| Formula | Space group | Functional | Result |
|---|---|---|---|
| monoclinic Bi₂Hg₃S₂Cl₈ | C2/m | DFT-HSE06 | volume of the conventional unit cell (30 atoms) 837.6 Å³ |
| triclinic Cs₂Rb₂Ag₃AuS₂Se₂ | P1 | DFT-r2SCAN | volume of the conventional unit cell (12 atoms) 446.1 Å³ |
| tetragonal BiOI | - | HSE06+D3 | volume of the conventional unit cell 139.1 Å³; number of formula units Z 2 |
| rhombohedral Fe₃Mn | R3̄m | DFT (LDA) | volume of the conventional unit cell (hexagonal axes) 123.9 Å³; number of atoms in the cell 12; volume per atom 10.33 Å³ |
| hexagonal ZrNbN₂ | P6̄m2 | DFT-PBEsol | volume of the conventional unit cell 44.20 Å³; number of formula units Z 1 |
| B6As | R-3m | r2SCAN+rVV10 | volume of the conventional unit cell (hexagonal axes) 386.0 Å³; number of atoms in the cell 42 |
| hexagonal Zr₆RuIn₂ | P6̄2m | DFT-PBEsol | volume of the conventional unit cell (9 atoms) 190.7 Å³; volume per atom 21.19 Å³ |
| Sb2S3 | R-3m | PBE+D3(BJ) | volume of the conventional unit cell (hexagonal axes) 354.1 Å³; number of atoms in the cell 15 |